Sr3Ru4Sn4 (I-43m) | r2SCAN | bulk modulus 90 GPa
rhombohedral GaAl₂P₃ (R3) | WC (remark: doubtful: it includes the strain energy of another functional's geometry) | formation energy -0.53 eV/atom
Hf3Au4Sn4 (I-42m) | r2SCAN | electron mass (in the ab plane) 0.88 m_e | electron mass (along c) 0.31 m_e
monoclinic ZnAg (Cm) | r2SCAN | electrons per atom (filled shells, Ag 4d) 9.9 | band centre from the Fermi level (filled shells, Ag 4d) -5.28 eV | electrons per atom (filled shells, Zn 3d) 10 | band centre from the Fermi level (filled shells, Zn 3d) -7.80 eV
rhombohedral ZrSrSb₂ (R3̄m) | r2SCAN+rVV10 | nearest neighbours (Zr–Sb) 2.96 Å | nearest neighbours (Sr–Sb) 3.28 Å
monoclinic Pt₆Si₅ (P2₁/m), at 300 kelvin | r2SCAN | frequency below which heat is carried in 100 nm grains (50%) 46 cm-1 | frequency below which heat is carried in 100 nm grains (90%) 117 cm-1
h-BN (P6₃/mmc), Sb incorporated on the B sublattice, defect formation energy minimized over growth conditions | r2SCAN+rVV10 with HSE06 band edges | formation energy with Fermi level at valence band top (charge +2) 3.93 eV | formation energy with Fermi level at valence band top (charge +1) 4.08 eV | formation energy with Fermi level at valence band top (charge 0) 4.78 eV | formation energy with Fermi level at valence band top (charge -1) 9.76 eV | formation energy with Fermi level at valence band top (charge -2) 14.41 eV
hexagonal Co₃Fe₃LiP₄ (P6̄m2) | r2SCAN | density 6.26 g/cm³ | energy above competing phases -6 meV/atom | cohesive energy 4.44 eV/atom | states at Fermi level 0.23 per eV per atom
SrS(100) [Fm3̄m] covered by Cu₃TaTe₄(100) [P4̄3m] | r2SCAN+rVV10 | shortest distance across 2.21 Å
triclinic ZnSb₂H₄F₁₆ (P1̄) | r2SCAN + spin-orbit coupling | valence spin splitting 0.00 meV | valence spin splitting coefficient α 0.00 eV Å | conduction spin splitting 0.00 meV | conduction spin splitting coefficient α 0.00 eV Å
orthorhombic Li₃NaGe₂ (Pnma) | r2SCAN | unscreened plasma energy of free electrons 3.61 eV | least unscreened plasma energy over polarisations 1.33 eV | lowest plasmon 13.14 eV | sunlight absorbed by an opaque piece 52 % | width of hyperbolic range 0.46 eV
tetragonal SnMgSi₄O₁₀ (P4/ncc) | r2SCAN (remark: has imaginary modes) | most imaginary phonon frequency -46 cm-1 | highest phonon frequency 1239 cm-1 | highest longitudinal phonon frequency at gamma 1239 cm-1
rhombohedral Zn₇Pd₂Hf₃ (R3̄m) | r2SCAN | states at the Fermi level per eV per atom of its element (Hf 5d) 1.23 | states at the Fermi level per eV per atom of its element (Pd 4d) 0.21 | states at the Fermi level per eV per atom of its element (Zn 3d) 0.017
Sr3SnS4 (Pmm2) | r2SCAN+rVV10 | calculated least direct gap 0.90 eV | calculated band gap with spin-orbit coupling 0.85 eV
triclinic AuKI₆ (P1̄) | r2SCAN+rVV10 | volume 40.6 Å³/atom
SnS2 (I-42d) | PET-OMat-S+D3(BJ) (machine-learned potential) (remark: doubtful: it relaxed to a cell whose proportions differ from the given one's by over 8%) | volume 26.4 Å³/atom
hexagonal Ga₃MnCa₂ (P6₃/mmc) | r2SCAN | resistivity times mean free path along worst axis 50.7 ×10⁻¹⁶ Ω m²
NbV3O10 (Pm) | HSE06+D3(BJ) | electron effective mass 2.87 m_e
CaIrSi3 (I4mm) | r2SCAN | formation energy -0.67 eV/atom
SrCo2P4 (I4/mmm) | r2SCAN | mean Bader charge (Sr) 1.47 e | mean Bader charge (Co) 0.05 e | mean Bader charge (P) -0.39 e
SrCuSb (I41md) | r2SCAN+rVV10 | volume 25.9 Å³/atom
tetragonal Al₄GaZn₃Ba₂ (P4̄m2) | r2SCAN | wavelength (dip in reflectance) 530 nm | reflectance (dip in reflectance) 53 %
rock-salt CrS | r2SCAN | bulk modulus 97 GPa
tetragonal Pt₄Pd₂La₂P (I4/mmm) | r2SCAN | colour CIELAB (L*) 72 | colour CIELAB (a*) 4 | colour CIELAB (b*) -2 | colour CIELAB (C*) 5
alpha-quartz GeO₂, Hf incorporated on the Ge sublattice next to Y incorporated on the Ge sublattice | PBE0 (remark: Hf_Ge–Y_Ge(-1) is lower with its parts further apart; Y_Ge can rearrange into a lower defect) | binding energy (positive if they attract) (Hf_Ge(0) + Y_Ge(-1) → Hf_Ge–Y_Ge(-1)) -0.23 eV
tetragonal CoMn₄V₅ (P4/mmm) | r2SCAN | shear modulus 86.5 GPa | Young's modulus 204 GPa | Poisson ratio 0.18 | density 6.88 g/cm³ | hydrostatic bulk modulus 107 GPa | universal anisotropy index 0.06
triclinic Pa₉CeO₂₀ (P1̄) | r2SCAN | calculated band gap 0.00 eV
Gd2VO4(PO4) (I-4m2) | r2SCAN | field gradient Vzz (V) -4.85 ×10²¹ V/m² | field gradient's asymmetry (V) 0.00 | quadrupole coupling size (V) 6.10 MHz | highest NQR line (V) 1.31 MHz | field gradient Vzz (P) -0.79 ×10²¹ V/m² | field gradient's asymmetry (P) 0.00
tetragonal In₄AuCu (I422) | PBEsol (remark: doubtful) | energy of mixing from AuIn2 and CuIn2 in the I4/mcm structure -3.481 meV/atom
monoclinic Ni₄MnSi (C2/m) | r2SCAN | calculated band gap 0.00 eV
Lu3HgN (Pm-3m) | r2SCAN | colour CIELAB (L*) 76 | colour CIELAB (a*) 1 | colour CIELAB (b*) -2 | colour CIELAB (C*) 3
rhombohedral AlYO₃ (R3̄c), electrons as charge carriers | HSE06 + spin-orbit coupling | highest power factor over relaxation time (300 K) 13 ×10¹⁰ W/(m K² s) | highest power factor over relaxation time (600 K) 31 ×10¹⁰ W/(m K² s) | highest power factor over relaxation time (900 K) 55 ×10¹⁰ W/(m K² s)